tetragonal CsAuBr3 perovskite
functional: r2SCAN+rVV10
electron effective mass for density of states calculations: 1.4 m₀
conduction band effective density of states Nc at 300 K: 4.1e+19 cm⁻³
energy separation to the next conduction band: 2.53 eV
effective mass of a hole (m*h): 0.17 m₀
density of states effective mass of holes: 0.71 m₀
effective density of states for holes at T = 300 K: 1.5e+19 cm⁻³

TiSb3(PO4)6 (space group R3)
functional: r2SCAN+U
electron effective mass for density of states calculations: 2.8 m₀
conduction band effective density of states Nc at 300 K: 1.2e+20 cm⁻³
spacing of the two lowest conduction bands in the spin channel of the CBM: 0.15 eV
effective mass of a hole (m*h): 7.0 m₀
density of states effective mass of holes: 5.6 m₀
effective density of states for holes at T = 300 K: 3.3e+20 cm⁻³

MgZn2N2 (space group P-3m1)
functional: DFT (r2SCAN)
electron effective mass for density of states calculations: 0.11 m₀
conduction band effective density of states Nc at 300 K: 9.2e+17 cm⁻³
energy separation to the next conduction band: 3.02 eV
effective mass of a hole (m*h): 1.1 m₀
density of states effective mass of holes: 2.0 m₀
effective density of states for holes at T = 300 K: 7.1e+19 cm⁻³

barium gadolinium tantalate (Ba2GdTaO6) (space group Fm-3m)
functional: DFT (r2SCAN)
electron effective mass for density of states calculations: 1.5 m₀
conduction band effective density of states Nc at 300 K: 4.5e+19 cm⁻³
spacing of the two lowest conduction bands in the spin channel of the CBM: 0.00 eV
energy of the opposite-spin conduction band minimum above the CBM: 0.23 eV
effective mass of a hole (m*h): 1.1 m₀
density of states effective mass of holes: 2.9 m₀

KYC8O8 (space group P4/mcc)
functional: DFT (r2SCAN)
electron effective mass for density of states calculations: 1.3 m₀
conduction band effective density of states Nc at 300 K: 3.5e+19 cm⁻³
energy separation to the next conduction band: 0.18 eV
effective mass of a hole (m*h): 2.7 m₀
density of states effective mass of holes: 8.2 m₀
effective density of states for holes at T = 300 K: 5.9e+20 cm⁻³

Nd3NiGaSe7 (space group P6_3)
functional: DFT (r2SCAN)
electron effective mass for density of states calculations: 4.6 m₀
conduction band effective density of states Nc at 300 K: 2.5e+20 cm⁻³
spacing of the two lowest conduction bands in the spin channel of the CBM: 0.00 eV
effective mass of a hole (m*h): 3.1 m₀
density of states effective mass of holes: 3.8 m₀
effective density of states for holes at T = 300 K: 1.9e+20 cm⁻³

Sr3CaCl4F4 (space group P4mm)
functional: DFT (r2SCAN)
electron effective mass for density of states calculations: 0.61 m₀
conduction band effective density of states Nc at 300 K: 1.2e+19 cm⁻³
energy separation to the next conduction band: 0.29 eV
effective mass of a hole (m*h): 4.9 m₀
density of states effective mass of holes: 7.3 m₀
effective density of states for holes at T = 300 K: 5e+20 cm⁻³

Rb2LiEuBr6 (space group Fm-3m)
functional: r2SCAN+rVV10
electron effective mass for density of states calculations: 5.3 m₀
conduction band effective density of states Nc at 300 K: 3.1e+20 cm⁻³
spacing of the two lowest conduction bands in the spin channel of the CBM: 4.16 eV
effective mass of a hole (m*h): 2.0 m₀
density of states effective mass of holes: 5.2 m₀
effective density of states for holes at T = 300 K: 3e+20 cm⁻³

schuetteite (mercuric subsulfate) (space group P3_121)
functional: r2SCAN+rVV10
electron effective mass for density of states calculations: 0.36 m₀
conduction band effective density of states Nc at 300 K: 5.4e+18 cm⁻³
energy separation to the next conduction band: 1.40 eV
effective mass of a hole (m*h): 2.2 m₀
density of states effective mass of holes: 4.2 m₀
effective density of states for holes at T = 300 K: 2.2e+20 cm⁻³

C6H14F2MoN2O4 (space group C2/c)
functional: r2SCAN+rVV10
electron effective mass for density of states calculations: 20 m₀
conduction band effective density of states Nc at 300 K: 2.3e+21 cm⁻³
energy separation to the next conduction band: 0.00 eV
effective mass of a hole (m*h): 11 m₀
density of states effective mass of holes: 9.0 m₀
effective density of states for holes at T = 300 K: 6.8e+20 cm⁻³

MgAl6O10 (space group Cm)
functional: DFT (r2SCAN)
electron effective mass for density of states calculations: 0.52 m₀
conduction band effective density of states Nc at 300 K: 9.4e+18 cm⁻³
energy separation to the next conduction band: 0.33 eV
effective mass of a hole (m*h): 3.9 m₀
density of states effective mass of holes: 4.6 m₀
effective density of states for holes at T = 300 K: 2.5e+20 cm⁻³

KSrVF6 (space group P-31c)
functional: r2SCAN+U
electron effective mass for density of states calculations: 17 m₀
conduction band effective density of states Nc at 300 K: 1.8e+21 cm⁻³
spacing of the two lowest conduction bands in the spin channel of the CBM: 0.00 eV
energy of the opposite-spin conduction band minimum above the CBM: 1.22 eV
density of states effective mass of holes: 29 m₀
effective density of states for holes at T = 300 K: 4e+21 cm⁻³

Li2CdFeF6 (space group P1)
functional: r2SCAN+U
electron effective mass for density of states calculations: 0.36 m₀
conduction band effective density of states Nc at 300 K: 5.5e+18 cm⁻³
spacing of the two lowest conduction bands in the spin channel of the CBM: 4.48 eV
energy of the opposite-spin conduction band minimum above the CBM: 0.18 eV
density of states effective mass of holes: 32 m₀
effective density of states for holes at T = 300 K: 4.5e+21 cm⁻³

RbPrSe2 (space group R-3m)
functional: r2SCAN+rVV10
electron effective mass for density of states calculations: 1.3 m₀
conduction band effective density of states Nc at 300 K: 3.8e+19 cm⁻³
energy separation to the next conduction band: 2.24 eV
effective mass of a hole (m*h): 0.76 m₀
density of states effective mass of holes: 1.5 m₀
effective density of states for holes at T = 300 K: 4.5e+19 cm⁻³

Cs2Mg2SnTe4 (space group C2/m)
functional: r2SCAN+rVV10
electron effective mass for density of states calculations: 1.2 m₀
conduction band effective density of states Nc at 300 K: 3.4e+19 cm⁻³
energy separation to the next conduction band: 0.60 eV
effective mass of a hole (m*h): 0.83 m₀
density of states effective mass of holes: 1.8 m₀
effective density of states for holes at T = 300 K: 5.9e+19 cm⁻³

Rb2NaMoOF5 (space group Fmm2)
functional: r2SCAN+U
electron effective mass for density of states calculations: 10 m₀
conduction band effective density of states Nc at 300 K: 8.3e+20 cm⁻³
spacing of the two lowest conduction bands in the spin channel of the CBM: 1.09 eV
density of states effective mass of holes: 28 m₀
effective density of states for holes at T = 300 K: 3.8e+21 cm⁻³
energy offset ΔE to the next same-spin valence band: 1.42 eV

Cs2NaBi (space group Cmcm)
functional: r2SCAN+rVV10
electron effective mass for density of states calculations: 0.16 m₀
conduction band effective density of states Nc at 300 K: 1.6e+18 cm⁻³
energy separation to the next conduction band: 0.81 eV
effective mass of a hole (m*h): 3.0 m₀
density of states effective mass of holes: 7.8 m₀
effective density of states for holes at T = 300 K: 5.5e+20 cm⁻³

CaYF5 (space group C2/c)
functional: DFT (r2SCAN)
electron effective mass for density of states calculations: 2.3 m₀
conduction band effective density of states Nc at 300 K: 8.7e+19 cm⁻³
energy separation to the next conduction band: 0.00 eV
effective mass of a hole (m*h): 3.7 m₀
density of states effective mass of holes: 3.5 m₀
effective density of states for holes at T = 300 K: 1.6e+20 cm⁻³

potassium lithium sulfate (KLiSO4) (space group Pna2_1)
functional: DFT (r2SCAN)
electron effective mass for density of states calculations: 0.61 m₀
conduction band effective density of states Nc at 300 K: 1.2e+19 cm⁻³
energy separation to the next conduction band: 1.37 eV
effective mass of a hole (m*h): 11 m₀
density of states effective mass of holes: 9.4 m₀
effective density of states for holes at T = 300 K: 7.2e+20 cm⁻³

vanadium(III) oxyfluoride (VOF) (space group P2_1/c)
functional: r2SCAN+U
electron effective mass for density of states calculations: 11 m₀
conduction band effective density of states Nc at 300 K: 9.1e+20 cm⁻³
spacing of the two lowest conduction bands in the spin channel of the CBM: 0.00 eV
energy of the opposite-spin conduction band minimum above the CBM: 1.41 eV
effective mass of a hole (m*h): 7.6 m₀
density of states effective mass of holes: 9.8 m₀

RbK2LaF6 (space group R3)
functional: DFT (r2SCAN)
electron effective mass for density of states calculations: 0.63 m₀
conduction band effective density of states Nc at 300 K: 1.2e+19 cm⁻³
energy separation to the next conduction band: 0.67 eV
effective mass of a hole (m*h): 20 m₀
density of states effective mass of holes: 31 m₀
effective density of states for holes at T = 300 K: 4.4e+21 cm⁻³

Tb3FeAlS7 (space group P6_3)
functional: DFT (r2SCAN)
electron effective mass for density of states calculations: 7.0 m₀
conduction band effective density of states Nc at 300 K: 4.6e+20 cm⁻³
spacing of the two lowest conduction bands in the spin channel of the CBM: 0.21 eV
effective mass of a hole (m*h): 4.1 m₀
density of states effective mass of holes: 4.0 m₀
effective density of states for holes at T = 300 K: 2e+20 cm⁻³

C8H5NO8U (space group C2/c)
functional: r2SCAN+rVV10
electron effective mass for density of states calculations: 44 m₀
conduction band effective density of states Nc at 300 K: 7.4e+21 cm⁻³
energy separation to the next conduction band: 0.00 eV
effective mass of a hole (m*h): 3.1 m₀
density of states effective mass of holes: 4.4 m₀
effective density of states for holes at T = 300 K: 2.3e+20 cm⁻³

Cs2PbCd2Se4 (space group C2/m)
functional: r2SCAN+rVV10
electron effective mass for density of states calculations: 0.80 m₀
conduction band effective density of states Nc at 300 K: 1.8e+19 cm⁻³
energy separation to the next conduction band: 0.37 eV
effective mass of a hole (m*h): 1.3 m₀
density of states effective mass of holes: 2.5 m₀
effective density of states for holes at T = 300 K: 9.8e+19 cm⁻³

YCuO3 (space group Pnma)
functional: DFT (r2SCAN)
electron effective mass for density of states calculations: 2.6 m₀
conduction band effective density of states Nc at 300 K: 1e+20 cm⁻³
energy separation to the next conduction band: 0.14 eV
effective mass of a hole (m*h): 3.2 m₀
density of states effective mass of holes: 5.5 m₀
effective density of states for holes at T = 300 K: 3.3e+20 cm⁻³

CsS3 (space group P-1)
functional: r2SCAN+rVV10
electron effective mass for density of states calculations: 2.8 m₀
conduction band effective density of states Nc at 300 K: 1.2e+20 cm⁻³
energy separation to the next conduction band: 0.08 eV
effective mass of a hole (m*h): 2.8 m₀
density of states effective mass of holes: 3.8 m₀
effective density of states for holes at T = 300 K: 1.9e+20 cm⁻³

BiZr3F15 (space group P-1)
functional: DFT (r2SCAN)
electron effective mass for density of states calculations: 5.6 m₀
conduction band effective density of states Nc at 300 K: 3.3e+20 cm⁻³
energy separation to the next conduction band: 0.00 eV
effective mass of a hole (m*h): 7.0 m₀
density of states effective mass of holes: 6.2 m₀
effective density of states for holes at T = 300 K: 3.9e+20 cm⁻³

Bi2Sn3S6 (space group C2/m)
functional: r2SCAN+rVV10
electron effective mass for density of states calculations: 0.31 m₀
conduction band effective density of states Nc at 300 K: 4.4e+18 cm⁻³
energy separation to the next conduction band: 0.00 eV
effective mass of a hole (m*h): 0.25 m₀
density of states effective mass of holes: 0.22 m₀
effective density of states for holes at T = 300 K: 2.5e+18 cm⁻³

Rb2EuBr4 (space group Pbam)
functional: r2SCAN+rVV10
electron effective mass for density of states calculations: 0.26 m₀
conduction band effective density of states Nc at 300 K: 3.4e+18 cm⁻³
spacing of the two lowest conduction bands in the spin channel of the CBM: 0.42 eV
energy of the opposite-spin conduction band minimum above the CBM: 0.18 eV
density of states effective mass of holes: 38 m₀
effective density of states for holes at T = 300 K: 5.9e+21 cm⁻³

sodium diselenide (Na2Se2) (space group P6_3/mmc)
functional: r2SCAN+rVV10
electron effective mass for density of states calculations: 0.35 m₀
conduction band effective density of states Nc at 300 K: 5.2e+18 cm⁻³
energy separation to the next conduction band: 1.55 eV
effective mass of a hole (m*h): 1.8 m₀
density of states effective mass of holes: 4.4 m₀
effective density of states for holes at T = 300 K: 2.3e+20 cm⁻³

PbHg3F8 (space group Pm-3m)
functional: DFT (r2SCAN)
electron effective mass for density of states calculations: 2.3 m₀
conduction band effective density of states Nc at 300 K: 8.9e+19 cm⁻³
energy separation to the next conduction band: 2.03 eV
effective mass of a hole (m*h): 2.8 m₀
density of states effective mass of holes: 2.6 m₀
effective density of states for holes at T = 300 K: 1.1e+20 cm⁻³

LiBa2CuH6 (space group Fm-3m)
functional: DFT (r2SCAN)
electron effective mass for density of states calculations: 0.53 m₀
conduction band effective density of states Nc at 300 K: 9.6e+18 cm⁻³
energy separation to the next conduction band: 0.03 eV
effective mass of a hole (m*h): 0.32 m₀
density of states effective mass of holes: 0.65 m₀
effective density of states for holes at T = 300 K: 1.3e+19 cm⁻³